TiMnPd4 in C2/m, No. 12; r²SCAN; Mn quadrupolar coupling constant CQ (absolute value) 14.8 MHz; Mn NQR frequency ν_NQR (highest line) 4.32 MHz